Simulation summary

At the PBEsol level, Ba2IrS6 in Fm-3m, no. 225 shows a cell volume V (Z = 4) of 763.2 Å³.
According to PBE0, Ba2SrIn2As2P2 in Cm, no. 8 has a cell volume V (18 atoms) of 526.3 Å³ and a volume per atom of 29.24 Å³.
According to PBEsol, Ba2BiTaO6 in C2/m, no. 12 has a cell volume V of 313.3 Å³, a number of formula units Z of 2 and a volume per atom of 15.67 Å³.
At the LAK level, Pt5Pd in P4/mmm, no. 123 shows a cell volume V of 96.33 Å³, a number of atoms in the cell of 6 and a volume per atom of 16.06 Å³.
According to HSE06, Lu4Pd3PtP4 in Fmm2, no. 42 has a cell volume V of 869.9 Å³, a number of formula units Z of 4 and a volume per atom of 18.12 Å³.
According to PET-MAD-S 1.6+D3(BJ) (machine-learned potential), ZnGeN2 in R-3m, no. 166 has a cell volume V (hexagonal axes, 12 atoms) of 112.5 Å³.
According to r2SCAN+rVV10, W(BO3)2 in C2/m, no. 12 has a cell volume V (Z = 2) of 212.0 Å³.
At the r2SCAN level, La4RuIr in Cmmm, no. 65 shows a cell volume V (Z = 2) of 394.7 Å³ and a volume per atom of 32.89 Å³.
According to PBEsol, MgTaCo2 in P4/mmm, no. 123 has a cell volume V of 55.37 Å³, a number of atoms in the cell of 4 and a volume per atom of 13.84 Å³.
According to r2SCAN, BaAg2SnSe2Te2 in Fmm2, no. 42 has a cell volume V (32 atoms) of 1003 Å³.
At the RPBE level, ordered ZnS0.8Se0.2 in I-4m2, no. 119 shows a cell volume V of 444.0 Å³, a number of atoms in the cell of 20 and a volume per atom of 22.20 Å³.
At the r2SCAN level, Ge3Si2C in P3m1, no. 156 shows a cell volume V (Z = 2) of 218.4 Å³ and a volume per atom of 18.20 Å³.
According to LDA, BaZrF6 in Cmme, no. 67 (remark: doubtful: it relaxed to a cell whose proportions differ from the given one's by over 8%) has a cell volume V (Z = 4) of 445.2 Å³.
At the MACE-MPA-0 (machine-learned potential) level, CuAgSe3 in C2, no. 5 shows a cell volume V (20 atoms) of 447.3 Å³.
At the PBE level, CoAl3 in P4/mmm shows a cell volume V of 56.97 Å³ and a number of atoms in the cell of 4.
At the PBEsol level, Ti2Pt in I4/mmm shows a cell volume V (6 atoms) of 93.07 Å³ and a volume per atom of 15.51 Å³.